Simulation summary

- PtSe<sub>2</sub> [No. 62]: HSE calculated lowest direct bandgap 0.89 eV, calculated E<sub>g</sub>^SOC 0.20 eV, calculated SOC-corrected minimum direct gap 0.87 eV [observed: PtSe2 (1T, P-3m1): band gap 0.62 eV (film, bilayer, scanning tunneling spectroscopy)]
- HfIn [No. 10]: r²SCAN DOS at E<sub>F</sub> with SOC 0.73 per eV per atom
- RbSe4Tl2U [P2/m, monoclinic]: r²SCAN+rVV10 conduction-band effective mass 7.50 m₀
- TlNbF<sub>6</sub> [No. 225]: r²SCAN (remark: has imaginary modes) highest phonon frequency ω<sub>max</sub> 675 1/cm, highest zone-centre LO frequency 674 1/cm
- Sc2MgMo [Pmmm]: r²SCAN magnitude of C<sub>Q</sub>(Mg) 3.30 MHz, frequency of the uppermost Mg NQR line 0.973 MHz, main component V<sub>zz</sub> of the EFG tensor at Mo 7.90 ×10²¹ V/m², EFG asymmetry parameter η at the Mo site 0.08, magnitude of C<sub>Q</sub>(Mo) 4.20 MHz, frequency of the uppermost Mo NQR line 1.26 MHz
- Ca<sub>3</sub>Al<sub>2</sub>Sn<sub>2</sub> [No. 71]: r²SCAN ε′(633 nm) 13, Im(ε) at 633 nm 18
- Ti<sub>2</sub>VSe<sub>4</sub> [No. 8]: r²SCAN net magnetization 0.0 μB/atom
- NiSi<sub>3</sub>P<sub>4</sub> [No. 121]: r²SCAN mean ε<sub>∞</sub> 16.02
- ZrTiPd<sub>2</sub>Cu<sub>2</sub>Al<sub>2</sub> [No. 115]: GGA-PBEsol heat of formation -0.6 eV atom⁻¹
- RbKCaSnO<sub>4</sub> [No. 10], -1.5% biaxial strain in the (001) plane: r²SCAN a-axis length 5.784 Å, length of lattice vector b 3.295 Å, c 6.550 Å, volumetric mass density 4.808 g cm⁻³, mean nearest-neighbour distance 2.294 Å, shortest Rb nearest-neighbour distance 2.842 Å
- C16H16I2O14Zn2 [C2], holes: HSE06 + SOC (remark: The holes are so heavy that they may hop rather than move in bands, which the calculation assumes) Seebeck coefficient at 600 K and a carrier concentration of 1e+18 cm⁻³ 701 uV/K, Seebeck coefficient at 600 K and a carrier concentration of 1e+19 cm⁻³ 502 uV/K, Seebeck coefficient at 600 K and a carrier concentration of 1e+20 cm⁻³ 303 uV/K, Seebeck coefficient at 600 K and a carrier concentration of 1e+21 cm⁻³ 89 uV/K
- Ti2Ni3Al [P4/mmm]: HSE density of states within about 0.2 eV of the Fermi energy 0.586 states/eV per atom, VRH shear modulus G 65.90 GPa, Hill Young's modulus E<sub>H</sub> 174.8 GPa, c<sub>11</sub> 235.2 GPa, c<sub>12</sub> 119.0 GPa, c<sub>13</sub> 140.7 GPa
- LaSb<sub>5</sub>O<sub>12</sub> [No. 166]: r²SCAN mean La Bader volume 17.3 Å^3, mean Sb Bader volume 14.2 Å^3, mean O Bader volume 13.9 Å^3
- Ni<sub>3</sub>SiO<sub>6</sub> [No. 146], gap: HSE06, wavelength: 589, thickness: 500: an independent-particle absorption spectrum (r²SCAN+U, shifted to HSE06's gap) calculated absorption onset relative to the band gap 0.05 eV, real refractive index (589 nm) 3.18, birefringence (λ = 589 nm) 0.362
- TlBO<sub>2</sub> [No. 76]: r²SCAN shear modulus 13.6 GPa, Young's modulus 33.7 GPa, negative ratio of transverse to axial strain 0.24, volumetric mass density 6.35 g cm⁻³, K 18.7 GPa, universal elastic anisotropy index 2.2
- Cu<sub>2</sub>CdSiTe<sub>2</sub>Se<sub>2</sub> [No. 42], N dopant on a Te site: r²SCAN+rVV10 with HSE06 band edges transition level ε(0/-) measured from the VBM 0.04 eV, transition level ε(0/-) measured down from the CBM 1.14 eV
- Rb<sub>2</sub>Cd<sub>3</sub>SnP<sub>4</sub> [No. 8]: r²SCAN+rVV10 average volume per atom 27 Å³/atom
- SmNiB<sub>4</sub> [No. 55], (021) surface, no spin: r²SCAN γ<sub>surf</sub> 1.9 J/m²
- Ir(SH)Se [P3m1]: r²SCAN+rVV10 main component V<sub>zz</sub> of the EFG tensor at H 1.84 ×10²¹ V/m², EFG asymmetry parameter η at the H site 0.00, magnitude of C<sub>Q</sub>(H) 0.127 MHz, frequency of the uppermost H NQR line 0.095 MHz, main component V<sub>zz</sub> of the EFG tensor at Se -11.1 ×10²¹ V/m², EFG asymmetry parameter η at the Se site 0.00
- C12H15ClN4O3 [P-1]: r²SCAN+rVV10 heat of formation -0.3 eV atom⁻¹
- Pd(001) on HfO2(210) (polar orthorhombic hafnia structure): r²SCAN+rVV10 (remark: this method failed a lab check: a work of adhesion's change between two substrates) interface separation energy 1.49 J/m², metal–substrate work of adhesion W<sub>a</sub> (not exceeding 2σ_metal) 1.49 J/m², angle of contact 107 °
- ZrOTe [No. 129], Nb dopant on a Zr site: r²SCAN+rVV10 with HSE06 band edges PL FWHM (300 K, electron capture, initial charge +1) 0.27 eV
- Cu2NiMn3O8 [R-3m]: r²SCAN+U μ<sub>0M</sub> 0.57 T, spin polarization P at the Fermi energy 100 % [observed: CuNi0.5Mn1.5O4 (alloy, spinel): saturation moment per atom 0.45 μB (4.2 K)]
- Zn<sub>2</sub>SiS<sub>4</sub> [No. 121]: r²SCAN static relative permittivity 8
- Ba<sub>2</sub>Ru<sub>2</sub>Ge<sub>2</sub>N [No. 12]: r²SCAN electronic density of states at the Fermi level N(E<sub>F</sub>) 0.39 per eV per atom
- DyNiIn [No. 189]: r²SCAN electronic density of states at the Fermi level N(E<sub>F</sub>) 0.91 per eV per atom
- Ra<sub>2</sub>GdAg<sub>5</sub>S<sub>6</sub> [No. 12]: r²SCAN mean local plus induced spin moment per Gd atom 7 μB
- Mg<sub>2</sub>SiS<sub>4</sub> [No. 121]: r²SCAN density-of-states mass of conduction electrons 1.1 m₀, conduction-band effective DOS at 300 K 2.9e+19 cm⁻³, gap to the next-higher conduction band 0.21 eV, effective mass of holes 2.1 m₀, hole DOS mass m<sub>dh</sub> 5.9 m₀, effective density of states in the valence band at 300 K 3.6e+20 cm⁻³
- PtNb<sub>2</sub>Te<sub>6</sub> [No. 12]: rVV10 average volume per atom 28 Å³/atom
- Sc<sub>2</sub>C [No. 141], on the lattice of Sc2O: r²SCAN density of states within about 0.2 eV of the Fermi energy 0.553 states/eV per atom, direction-averaged Drude plasma frequency 1.903 eV, basal-plane Drude plasma energy ħω_p 1.722 eV, Drude plasma frequency for light polarized along c 2.220 eV, (ρλ)_avg over directions 30.79 10⁻¹⁶ Ω m², ρλ figure of merit for basal-plane transport 30.70 10⁻¹⁶ Ω m²
- BiZr<sub>2</sub>O<sub>2</sub> [No. 139]: r²SCAN main component V<sub>zz</sub> of the EFG tensor at Bi -29.5 ×10²¹ V/m², EFG asymmetry parameter η at the Bi site 0.00, magnitude of C<sub>Q</sub>(Bi) 301 MHz, frequency of the uppermost Bi NQR line 50.2 MHz, main component V<sub>zz</sub> of the EFG tensor at Zr -1.47 ×10²¹ V/m², EFG asymmetry parameter η at the Zr site 0.00
- Li<sub>3</sub>Ca<sub>2</sub>TaS<sub>6</sub> [No. 12]: r²SCAN shifted to the HSE06 gap zero-frequency electronic refractive index 2.46, optical dielectric constant 6.07, real refractive index (589 nm) 2.74, Δn(λ → ∞) 0.039, birefringence (λ = 589 nm) 0.045, energy at which direct absorption first reaches 1 per micrometre 2.60 eV